We ran r2SCAN on Zr₂Ir₃Sn₂ (R3m, No. 160) and found that its density of states at the Fermi energy is 0.49 per eV per atom.

We ran r2SCAN+rVV10 on NpBrClF (R3m, No. 160) and found that its Np local moment is 3.49 Bohr magnetons.

When TaV₃O₁₀ (P1, No. 1) is calculated with PBEsol, the average ε∞ is 7.568 and the polarization-averaged long-wavelength refractive index is 2.751.

We ran r2SCAN+rVV10 on the (0001) surface plane of CuPaF₆ (R3̄, No. 148) and found that its surface IP is 5.26 eV.

We ran r2SCAN on MoMnGaC (P6₃mc, No. 186) and found that its C_abs/V of a small sphere in water (400–700 nm) is 11 μm²/μm³ and its C_abs/V of a small sphere in water (700–1350 nm) is 3.9 μm²/μm³.

We ran r2SCAN on YAgGa6 (P4/mmm) and found that its spectral width of the hyperbolic regime is 0.00 eV and its average interband ε₂ between 800 and 2500 nm is 61.

When HfTa₂ (P6₃/mmc, No. 194) is calculated with r2SCAN, the position of the reflectivity dip is 670 nm and the reflectance at the dip is 55 %.

We ran r2SCAN on CaTi4Se8 (R-3m) and found that its net spin moment is 0.00 μB/atom.

We ran r2SCAN+rVV10 on Si-Al-B-O-N glass (cation ratio Si:Al:B = 85:9:6, N/(N+O) = 0.62) (remark: a learned potential made the glass) and found that its mass density (ρ) is 2.827 g/cm^3, its Young modulus is 179.838 GPa, its average coordination number of the cations is 3.951, its average bond length is 1.704 Å and its formation energy per atom (E_form) is -1.695 eV/atom.

When Cu₃GeO₄ (Cm, No. 8) is calculated with HSE06, the calculated electronic band gap is 0.33 eV.

When Mo₅Cr₃N₈ (Pmm2, No. 25) is calculated with r2SCAN, the a-axis lattice constant is 2.806 Å, the lattice parameter b is 10.96 Å and the cell length c is 4.850 Å.

When AgBiZrS₄ (Imma, No. 74) is calculated with r2SCAN with spin–orbit coupling (remark: The undoped crystal's own electrons and holes change the coefficient by 10 μV/K or more up to 10¹⁸ per cm³ at 900 K, and the second set's often at heavier doping and lower temperature too. Those values hang on the gap, and on giving electrons and holes the same relaxation time. r2SCAN usually makes a gap too narrow. HSE06 gives these bands a gap of 1.32 eV), the number density of carriers of each sign without doping at 600 K is 9.9e+15 cm^-3 and the number density of carriers of each sign without doping at 900 K is 4e+17 cm^-3.

When Rb₃K₃MgBr₈ (R3̄m, No. 166) is calculated with r2SCAN+rVV10, the ΔE(VB1–VB2) is 0.00 eV.

We ran r2SCAN on Sc₃SbS₃ (Cm, No. 8) and found that its minimum optical phonon frequency ω_min at the Γ point (imaginary modes negative) is 45.15 1/cm.

We ran r2SCAN+rVV10 on Rb2ZnGeSe4 (I-42m) (at 300 K) and found that its median mean free path of heat-carrying phonons is 12 nm, its median vg (heat carriers) is 1.7 km/s and its median relaxation time τ of the heat carriers is 7.2 ps.

When CdS (P6222) is calculated with r2SCAN, the calculated Eg^dir is 1.53 eV. Experiment gives CdS (hexagonal, P63mc) a band gap of 2.42 eV.

When ErNiAl₄ (Cmcm, No. 63) is calculated with r2SCAN, the plasma energy ħω_p is 4.5 eV, the rms Fermi velocity √⟨v_F²⟩ is 0.60 ×10⁶ m/s, the Allen–Dynes logarithmically averaged phonon energy is 20 meV, the α²F(ω)/ω-weighted RMS phonon energy is 25 meV, the electron-phonon coupling constant λ times mean square phonon energy is 220 meV² and the energy below which phonons contribute 50% of the EPC constant λ is 22 meV.

We ran rev-vdW-DF2+SOC on Cu₂CrSe₄ (P4̄2m, No. 111) (remark: doubtful: the gap is so narrow that the bands may be crossed or inverted) and found that its calculated direct gap Eg,dir is 0.131 eV.

When ErAl (Pbcm, No. 57) is calculated with r2SCAN, the ρλ product along the least favorable axis is 43.4 ×10⁻¹⁶ Ω m².

When the (001) surface plane of aluminum monophosphide (P4₂/mnm, No. 136) (film thickness 11.7 Å) is calculated with PBEsol, the E_vac − E_CBM is 3.86 eV.

We ran LDA on Y₂SiS (P4/mmm, No. 123) and found that its V/N is 21.7 Å³/atom.

We ran r2SCAN on indium antimonate (I4₁md, No. 109) and found that its E_hull is 39 meV/atom, its cohesive energy is 4.40 eV/atom, its calculated density is 6.78 g/cm^3 and its ΔEf with SOC is -1.676 eV/atom. In the lab, InSbO4 (tetragonal, P42/mnm) shows a density of 6.89 g/cm³ (calculated from lattice parameters).

We ran r2SCAN+rVV10 on the (001) surface plane of ZnB₂Se₄ (Pban, No. 50) and found that its surface IP is 5.71 eV.

We ran r2SCAN with spin–orbit coupling on holes in MgCdO2 (Cm) and found that its S at carrier concentration 1e+18 cm⁻³ and T = 300 K is 689 uV/K, its S at carrier concentration 1e+19 cm⁻³ and T = 300 K is 491 uV/K, its S at carrier concentration 1e+20 cm⁻³ and T = 300 K is 294 uV/K and its S at carrier concentration 1e+21 cm⁻³ and T = 300 K is 106 uV/K.